Computed values

We ran DFT (LDA) on hexagonal Hf3Ti5Zr in P-62m and found that its V/N is 18.2 A^3/atom. We ran DFT-r2SCAN on triclinic BiF5Pb in P1 and found that its electron effective mass at 13° from [1−10] is 0.71 mₑ, its electron effective mass at 6° from [11−1] is 1.5 mₑ and its electron effective mass at 26° from [111] is 5.0 mₑ. We ran DFT-r2SCAN on the α-Fe6Ga5(021) surface and found that its surface energy σ is 1.75 J m-2. We ran r2SCAN+rVV10 with HSE06 band edges on C2/m As2Te3(201) on I-4 ZnIn2Te4(100) and found that its hole barrier from the film into the substrate is 0.299 eV and its electron barrier from the substrate into the film is -0.482 eV. When CuTi2Se4 in C2/m is calculated with DFT-r2SCAN, the principal EFG component V_zz at the Cu site is 0.88 ×10²¹ V/m², the Cu quadrupolar asymmetry parameter η_Q is 0.03, the Cu quadrupolar coupling magnitude is 4.68 MHz, the highest ν_NQR(Cu) is 2.34 MHz, the principal EFG component V_zz at the Ti site is -1.77 ×10²¹ V/m² and the Ti quadrupolar asymmetry parameter η_Q is 0.03. We ran DFT-r2SCAN on tetragonal IrMo in P4/mmm and found that its softest optical mode frequency at q = 0 (negative if unstable) is 137.5 cm-1. We ran HSE06 with spin–orbit coupling on holes in Cu2HgSnS4 in Pmn21 and found that its max. power factor/τ (Seebeck magnitude ≥ 100 μV/K, T = 300 K) is 8.8 ×10¹⁰ W/(m K² s). When Al-site Y complexed with Al-site C in α-Al2O3 in R-3c is calculated with DFT-r2SCAN, the metastable E(−/2−) - E_VBM is 5.17 eV. When a CaFI/MgPSe3 van der Waals heterostructure is calculated with r2SCAN+rVV10 with HSE06 band edges (remark: this method failed a lab check: barrier for holes), the hole barrier from the bottom layer into the top layer is 0.450 eV. We ran DFT-r2SCAN on PdNiSb4 in P4/mmm and found that its V/N is 22.7 A^3/atom. When a neutral Mg vacancy in Mg2B25 in P-4n2 (site 2c at 0 0.5 0.25, Mg-rich) is calculated with DFT-r2SCAN, the unrelaxed formation energy E_f is 3.09 eV and the change in net magnetic moment is -1.7 μ_B. We ran DFT-r2SCAN on hexagonal AuGe2La2Pd in P-6m2 and found that its lightness (L*) is 66, its CIE a* is 14, its CIE 1976 b* coordinate is -3 and its CIELAB chroma C* is 15.